Formula, Space group, System, Functional, Remark, Result
ZnScAlS4, Imma, -, r²SCAN, -, rms displacement along one axis at 0 K (Zn) 0.047 Å; rms displacement along one axis at 0 K (Sc) 0.047 Å; rms displacement along one axis at 0 K (Al) 0.054 Å; rms displacement along one axis at 0 K (S) 0.049 Å
InHF, C2/m, -, r2SCAN+rVV10, -, mean Bader charge (In) 0.82 e; mean Bader charge (H) -0.01 e; mean Bader charge (F) -0.81 e
211 MAX phase Cr2AlC, -, isolated Sr impurity, r²SCAN, it replaces Al, heat of solution at saturation 4.22 eV; change of volume 15.7 Å³ per solute atom
BaLa2PtO5, P4/mbm, "magnesium substituting for lanthanum, under the most favorable growth conditions for the defect", r2SCAN with HSE06 band edges, further charges may be stable, formation energy with Fermi level at valence band top (charge 0) 1.93 eV; formation energy with Fermi level at valence band top (charge -1) 2.50 eV